Calculated properties

formula; space group; system; theory; remark; result; experiment
tetragonal HfNbIr4Zn2; P4/mmm, tetragonal; -; DFT-r2SCAN; -; electronic density of states near the Fermi level (within about 0.2 eV) 0.274 states/eV per atom; -
cubic In3BN4; P-43m, cubic; -; LDA (VWN); -; electronic density of states near the Fermi level (within about 0.2 eV) 0.044 states/eV per atom; -
trigonal HfZrNbTe6; P3m1, trigonal; -0.8% biaxial strain parallel to (0001); HSE03; -; electronic density of states near the Fermi level (within about 0.2 eV) 0.386 states/eV per atom; -
tetragonal Ru2CoAl3 (101) surface; P4/mmm, tetragonal; slab thickness = 13.9 Å; DFT (LDA); -; electronic density of states near the Fermi level (within about 0.2 eV) 0.804 states/eV per atom; -
tetragonal WRu8; I4/mmm, tetragonal; +3% shear, axes [001] and [110]; DFT-r2SCAN; -; "electronic density of states near the Fermi level (within about 0.2 eV) 1.050 states/eV per atom; elastic strain energy 9.078 meV atom⁻¹; shear stress σs 7.045 GPa"; -
tetragonal Zr2PbAsTe2; P-4m2, tetragonal; -; rVV10; -; "electronic density of states near the Fermi level (within about 0.2 eV) 0.448 states/eV per atom; arithmetic mean of the Voigt and Reuss shear moduli 34.11 GPa; E_VRH 89.43 GPa; C11 109.9 GPa; C12 78.40 GPa; C13 48.20 GPa"; -
hexagonal Sc6Sn2Si (10-10) surface; P-62m, hexagonal; slab thickness = 6.6 Å; r2SCAN+SOC; -; electronic density of states near the Fermi level (within about 0.2 eV) 1.430 states/eV per atom; -
orthorhombic MgCu; Cmcm, orthorhombic; cell parameters taken from MgZn; DFT-HSE06; -; "electronic density of states near the Fermi level (within about 0.2 eV) 0.293 states/eV per atom; average Fermi velocity 10.93 10⁵ m/s"; -
orthorhombic Ni2CoIn3; Cmmm, orthorhombic; cell parameters taken from Ni2AuIn3; DFT-PBEsol; -; "electronic density of states near the Fermi level (within about 0.2 eV) 1.024 states/eV per atom; near-EF spin polarization -41.73 %; largest local spin magnetic moment μ_spin 0.671 Bohr magnetons; unscreened plasma energy averaged over polarisation directions 3.970 eV; ⟨ρλ⟩ (orientational average) 13.18 10⁻¹⁶ Ω m²"; -
trigonal SrYZn2Ga2; P-3m1, trigonal; -; TM; -; electronic density of states near the Fermi level (within about 0.2 eV) 0.412 states/eV per atom; -
tetragonal HfPdAg; I4mm, tetragonal; -; optPBE-vdW; -; "electronic density of states near the Fermi level (within about 0.2 eV) 0.396 states/eV per atom; average Fermi velocity 5.158 10⁵ m/s"; -
tetragonal Co4Ga3Ge; P4/mmm, tetragonal; -; DFT (LDA); -; "electronic density of states near the Fermi level (within about 0.2 eV) 0.674 states/eV per atom; near-EF spin polarization 16.87 %; largest local spin magnetic moment μ_spin 0.460 Bohr magnetons"; -
Co2PtFe4; I4mm; -; DFT-HSE06; -; "electronic density of states near the Fermi level (within about 0.2 eV) 0.291 states/eV per atom; near-EF spin polarization -30.79 %; largest local spin magnetic moment μ_spin 3.448 Bohr magnetons"; -
tetragonal V7Cr; I4/mmm, tetragonal; -; DFT-r2SCAN; -; electronic density of states near the Fermi level (within about 0.2 eV) 1.533 states/eV per atom; -
cubic Co2Si; Fm-3m, cubic; -; DFT-r2SCAN; -; "electronic density of states near the Fermi level (within about 0.2 eV) 1.255 states/eV per atom; average Fermi velocity 3.094 10⁵ m/s; near-EF spin polarization -58.08 %; arithmetic mean of the Voigt and Reuss shear moduli 45.88 GPa; E_VRH 126.8 GPa; largest local spin magnetic moment μ_spin 0.491 Bohr magnetons"; Co2Si (Pnma): Young's modulus 150 GPa
tetragonal CoNi8; I4/mmm, tetragonal; -; DFT-PBEsol; -; "electronic density of states near the Fermi level (within about 0.2 eV) 1.360 states/eV per atom; near-EF spin polarization -75.64 %; largest local spin magnetic moment μ_spin 1.808 Bohr magnetons"; -
tetragonal V2CoPd (110) surface; P4/mmm, tetragonal; slab thickness = 3.7 Å; DFT-r2SCAN; -; electronic density of states near the Fermi level (within about 0.2 eV) 1.404 states/eV per atom; -
Ca2LaInSi; I4mm; -1.5% biaxial strain in the (001) plane, other dimensions held; DFT-HSE06; -; electronic density of states near the Fermi level (within about 0.2 eV) 0.698 states/eV per atom; -
trigonal HfTiSe2Te2; P3m1, trigonal; -2% biaxial strain parallel to (0001); rVV10; -; "electronic density of states near the Fermi level (within about 0.2 eV) 0.367 states/eV per atom; elastic strain energy 6.354 meV atom⁻¹; average in-plane normal stress (+ tensile, − compressive) -1.983 GPa"; -
monoclinic HgMnSSe; Cm, monoclinic; -; DFT-PBEsol; -; "electronic density of states near the Fermi level (within about 0.2 eV) 0.056 states/eV per atom; near-EF spin polarization 28.04 %; largest local spin magnetic moment μ_spin 4.161 Bohr magnetons"; -
Re2FeSn3; Cmmm; -; DFT-PBEsol; -; "electronic density of states near the Fermi level (within about 0.2 eV) 0.694 states/eV per atom; near-EF spin polarization -28.09 %; arithmetic mean of the Voigt and Reuss shear moduli 70.08 GPa; E_VRH 183.0 GPa; largest local spin magnetic moment μ_spin 2.107 Bohr magnetons; Voigt-Reuss-Hill Poisson ratio ν_VRH 0.305"; -
orthorhombic AlTaPt2; Pmm2, orthorhombic; -; optB88-vdW; -; "electronic density of states near the Fermi level (within about 0.2 eV) 0.441 states/eV per atom; average Fermi velocity 4.699 10⁵ m/s"; -
trigonal Hf2ZrTiN4; P3m1, trigonal; -; SCAN; -; electronic density of states near the Fermi level (within about 0.2 eV) 0.281 states/eV per atom; -
tetragonal PtNi2Co3; P4/mmm, tetragonal; cell parameters taken from PtNi2Al3; DFT-HSE06; doubtful: the run may have ended in a false, metastable or unconverged electronic or spin state; "electronic density of states near the Fermi level (within about 0.2 eV) 0.397 states/eV per atom; near-EF spin polarization -46.67 %; largest local spin magnetic moment μ_spin 2.221 Bohr magnetons"; -
tetragonal Lu4CNO2; I4/mmm, tetragonal; -; optB88-vdW; -; electronic density of states near the Fermi level (within about 0.2 eV) 0.165 states/eV per atom; -
rhombohedral RuPt2AgCu4; R-3m, rhombohedral; +1.5% biaxial strain parallel to (11-20); DFT-PBEsol; -; "electronic density of states near the Fermi level (within about 0.2 eV) 0.739 states/eV per atom; near-EF spin polarization -24.37 %; largest local spin magnetic moment μ_spin 1.339 Bohr magnetons; elastic strain energy 5.402 meV atom⁻¹; average in-plane normal stress (+ tensile, − compressive) 4.582 GPa"; -
orthorhombic Mg3Rh2Au; Cmmm, orthorhombic; -; r2SCAN+rVV10; -; electronic density of states near the Fermi level (within about 0.2 eV) 0.231 states/eV per atom; -
tetragonal Co4ZnGa3; P4/mmm, tetragonal; -; DFT-PBEsol; -; "electronic density of states near the Fermi level (within about 0.2 eV) 0.376 states/eV per atom; arithmetic mean of the Voigt and Reuss shear moduli 96.97 GPa; E_VRH 250.0 GPa; C11 280.5 GPa; C12 158.4 GPa; C13 154.3 GPa"; -
monoclinic MgZn2; C2/c, monoclinic; -; DFT (LDA); -; electronic density of states near the Fermi level (within about 0.2 eV) 0.263 states/eV per atom; -
cubic Pt6Zn2N; Fm-3m, cubic; -; DFT-r2SCAN; -; electronic density of states near the Fermi level (within about 0.2 eV) 0.551 states/eV per atom; -
cubic RbTcF6; Fm-3m, cubic; +2% biaxial strain parallel to (110); DFT-PBEsol; doubtful: the average over energy may be far from the value at the Fermi level itself, and can even change the other way; electronic density of states near the Fermi level (within about 0.2 eV) 2.073 states/eV per atom; -
trigonal Co2Al3; P-3m1, trigonal; -; LDA (VWN); -; electronic density of states near the Fermi level (within about 0.2 eV) 0.780 states/eV per atom; -